Simulation summary

At the HSE level, Li on Ga's site next to Zn on Ga's site in wurtzite GaN [P63mc] (remark: the host may rearrange around Li_Ga–Zn_Ga(0)) shows an E(-/0) - E_VBM of 1.01 eV and an E_CBM - E(-/0) of 2.19 eV.
According to PBE0, the Ti_Zr–Mg_Zr complex in monoclinic zirconia [P2_1/c, monoclinic] has an E(2-/0) - E_VBM of 1.73 eV and an E(3-/2-) - E_VBM of 4.64 eV.
At the r2SCAN with HSE06 band edges level, a B_Si center in orthorhombic silica (SiO2) [C222_1, orthorhombic] (remark: further charges may be stable) shows an E(-/0) - E_VBM of 3.10 eV and an E_CBM - E(-/0) of 4.38 eV.
At the r2SCAN with HSE06 band edges level, a Dy_Cd center in tetragonal Mg6CdZnO8 [P4/mmm, tetragonal] (remark: further charges may be stable; 4f levels left out) shows an E(0/+) - E_VBM of 2.94 eV and an E_CBM - E(0/+) of 0.02 eV.
At the DD-RSH-CAM level, a V_O center in orthorhombic BiMg2O2(PO4) [Pnma, orthorhombic] (8d: 0.0, 0.5, 0.83) (remark: further charges may be stable) shows an E(0/2+) - E_VBM of 3.67 eV and an E_CBM - E(0/2+) of 2.89 eV.
According to HSE, a V_Cl center in rhombohedral lithium hexachloroniobate (LiNbCl6) [R-3, rhombohedral] (remark: further charges may be stable; The perfect crystal gains by a distortion that a defect or a carrier set off in another calculation, so it is probably unstable at 0 K, and these numbers are for the undistorted form) has an E(0/+) - E_VBM of 2.59 eV and an E_CBM - E(0/+) of 0.54 eV.
According to r²SCAN, the V_P–Si_Ga complex in gallium phosphide (GaP) (remark: Si_Ga–v_P can rearrange into a lower defect) has an E(0/2+) - E_VBM of 0.57 eV and an E(-/0) - E_VBM of 1.18 eV.
At the r2SCAN with HSE06 band edges level, a V_O center in tetragonal La2Ti2O5S2 [I4/mmm, tetragonal] (Wyckoff site 8g, x = 0, y = 0.5, z = 0.09) (remark: further charges may be stable; By its imaginary polar vibration the perfect crystal would distort at 0 K, and these numbers are for the undistorted form) shows an E(+/2+) - E_VBM of 1.83 eV and an E_CBM - E(+/2+) of 0.24 eV.
At the r²SCAN level, the V_O–V_O complex in hexagonal lanthanum oxide [P-3m1, trigonal] shows an E(2+/3+) - E_VBM of 2.94 eV, an E(+/2+) - E_VBM of 3.24 eV, an E(0/+) - E_VBM of 3.83 eV and an E(-/0) - E_VBM of 4.01 eV.
At the r2SCAN+rVV10 with HSE06 band edges level, a V_O center in monoclinic iodosyl sulfate (SI2O6) [C2/c, monoclinic] (on the 8f position with (x, y, z) = (0.22, 0.49, 0.14)) shows an E(-/0) - E_VBM of 2.10 eV, an E_CBM - E(-/0) of 0.98 eV, an E(2-/-) - E_VBM of 2.57 eV and an E_CBM - E(2-/-) of 0.51 eV.
According to HSE, a V_O center in cubic tetracalcium trialuminate (Ca4Al6O13) [I-43m, cubic] (crystallographic site 2a located at 0, 0, 0) (remark: further charges may be stable) has an E(+/2+) - E_VBM of 1.77 eV, an E_CBM - E(+/2+) of 3.79 eV, an E(0/+) - E_VBM of 3.73 eV and an E_CBM - E(0/+) of 1.83 eV.
At the r2SCAN with HSE06 band edges level, an O_i center in rhombohedral GaAlO3 [R32, rhombohedral] (remark: further charges may be stable) shows an E(0/+) - E_VBM of 1.45 eV, an E_CBM - E(0/+) of 4.57 eV, an E(2-/0) - E_VBM of 3.88 eV and an E_CBM - E(2-/0) of 2.15 eV.
According to r2SCAN with HSE06 band edges, a S_As center in orthorhombic silver thioarsenate (Ag3AsS4) [Pmn2_1, orthorhombic] has an E(0/+) - E_VBM of 0.73 eV, an E_CBM - E(0/+) of 0.84 eV, an E(-/0) - E_VBM of 1.02 eV and an E_CBM - E(-/0) of 0.55 eV.
According to PBE0, the La_Zr–C_O complex in ordered Hf0.5Zr0.5O2 [Pc, monoclinic] (modeled as an ordered alloy) (remark: the host may rearrange around C_O–La_Zr(+3)) has an E(+/3+) - E_VBM of 3.30 eV.
According to HSE, S vacancy in AcBi3S6 [P21/m] (site 2e at 0.1 0.25 0.93) (remark: further charges may be stable) has an E(0/2+) - E_VBM of 1.18 eV and an E_CBM - E(0/2+) of 0.86 eV.
According to r2SCAN with HSE06 band edges, a C_i center in 15R-silicon carbide [R3m, rhombohedral] has an E(+/2+) - E_VBM of 0.95 eV, an E_CBM - E(+/2+) of 1.91 eV, an E(0/+) - E_VBM of 1.66 eV, an E_CBM - E(0/+) of 1.20 eV, an E(-/0) - E_VBM of 2.74 eV and an E_CBM - E(-/0) of 0.11 eV.